Calculated properties

When the (010) ScPSe₂S₂ surface (P-1) (top layer Se, then S, from the bulk band edges) is calculated with r²SCAN+rVV10, the surface electron affinity (EA) is 4.90 eV.
When the 119Sn Mössbauer spectrum of Ca2Ni4Sn3Ge (P-4m2) is calculated with r2SCAN, the average isomer shift relative to CaSnO₃ or SnO₂ is 1.76 mm/s.